DFT results

* glassy zinc tin gallium oxide (Sn/(Zn+Sn+Ga) = 0.3, Ga/(Zn+Sn+Ga) = 0.15): r2SCAN meta-GGA (remark: a learned potential made the glass) static relative permittivity 13.818
* Mg₇Sn [Fm3̄m, No. 225], +3% (001) biaxial strain: r2SCAN meta-GGA V/N 23 Å3/atom
* MgAg2Zn [Fm-3m]: phonons alone in r²SCAN, at 300 K electronic mean free path ℓ at T = 300 K calculated with r²SCAN 19.2 nm
* Na₂MgSnBr₆ [R3, No. 146]: r²SCAN+rVV10 shifted to the HSE06 gap direct optical absorption onset E_onset at 1 μm⁻¹ 4.01 eV, theoretical absorption onset relative to the band gap 0.13 eV, direct optical absorption onset E_onset at 10 μm⁻¹ 4.08 eV, direct-transition absorption coefficient α(589 nm) 0.00 per μm, ideal solar cell efficiency η (thickness L = 0.5 μm, direct absorption) 0.0 %
* Mn₂VSbO₆ [P2₁/c, No. 14]: r²SCAN+U net magnetization 0.0 Bohr magnetons per atom
* Mo₂RhPt₆ [C2/m, No. 12]: r2SCAN meta-GGA absorption cross section per particle volume (C_abs/V) for a small sphere immersed in water, 400 to 700 nm 6.8 μm²/μm³, absorption cross section per particle volume (C_abs/V) for a small sphere immersed in water, 700 to 1350 nm 2.2 μm²/μm³
* WSi₅C₆ [P3m1, No. 156]: PET-OMAD-S (machine-learned potential) second-order elastic constant C44 83.29 GPa, Poisson's ratio (Hill) 0.266, polycrystalline longitudinal sound velocity 8.612 km s⁻¹, polycrystalline transverse sound velocity 4.862 km s⁻¹, θ_D from elastic constants 729.9 K
* CaAl₂Se₄ [Cccm, No. 66]: r²SCAN+rVV10 shifted to the HSE06 gap direct optical absorption onset E_onset at 1 μm⁻¹ 4.28 eV, theoretical absorption onset relative to the band gap 0.39 eV, direct optical absorption onset E_onset at 10 μm⁻¹ 4.67 eV, direct-transition absorption coefficient α(589 nm) 0.00 per μm, ideal solar cell efficiency η (thickness L = 0.5 μm, direct absorption) 0.0 %
* HZO [Pc, No. 7], Hf vacancy adjacent to the O vacancy, ordered alloy phase: HSE06 hybrid DFT (remark: the host may rearrange around v_Hf–v_O(+1)) spin magnetic moment in the +1 charge state 1 Bohr magnetons
* Sr2Pt4Sn3As [P-4m2]: r2SCAN meta-GGA interband imaginary permittivity ε″ at 0.5 eV 73, interband imaginary permittivity ε″ at 0.75 eV 47, interband imaginary permittivity ε″ at 1 eV 35, interband imaginary permittivity ε″ at 1.25 eV 35, interband imaginary permittivity ε″ at 1.5 eV 19, interband imaginary permittivity ε″ at 2 eV 13
* Ni2HfSn [P63/mmc]: r2SCAN meta-GGA avg. Bader vol. (Ni) 14.7 Å^3, avg. Bader vol. (Hf) 13.8 Å^3, avg. Bader vol. (Sn) 19.2 Å^3
* amorphous Al77Ti14Hf9 oxide: r2SCAN meta-GGA (remark: a learned potential made the glass) static relative permittivity 11.613
* Cu₂InIrO₆ [C2/c, No. 15]: r2SCAN meta-GGA 11 component of the elastic stiffness tensor in Voigt notation 168 GPa, 12 component of the elastic stiffness tensor in Voigt notation 107 GPa, 13 component of the elastic stiffness tensor in Voigt notation 113 GPa, 22 component of the elastic stiffness tensor in Voigt notation 247 GPa, 23 component of the elastic stiffness tensor in Voigt notation 135 GPa, 33 component of the elastic stiffness tensor in Voigt notation 298 GPa
* Sc₃TiC₂Se₂ [P3m1, No. 156]: r2SCAN meta-GGA scandium 3d occupation number per atom 1.8, titanium 3d occupation number per atom 2.7, band center ε_3d − E_F of occupied Ti states -2.92 eV, carbon 2p occupation number per atom 3.5, band center ε_2p − E_F of occupied C states -2.47 eV, selenium 4p occupation number per atom 4.7
* K3PaNb2O9 [P-3m1]: r2SCAN meta-GGA potassium 3p occupation number per atom 6.0, occupied K 3p band centre relative to the VBM -11.44 eV, protactinium 6d occupation number per atom 1.7, occupied Pa 6d band centre relative to the VBM -2.89 eV, protactinium 5f occupation number per atom 1.5, occupied Pa 5f band centre relative to the VBM -1.74 eV
* Rb₂ThI₂Cl₄ [I4/mmm, No. 139]: r²SCAN+rVV10 absolute value of eQV_zz/h at the thorium nucleus 2136 MHz, position of the highest-frequency peak in the thorium NQR spectrum 641 MHz, V_zz(I) 4.02 ×10²¹ V/m², quadrupole asymmetry parameter for iodine 0.00, absolute value of eQV_zz/h at the iodine nucleus 66.9 MHz, position of the highest-frequency peak in the iodine NQR spectrum 20.1 MHz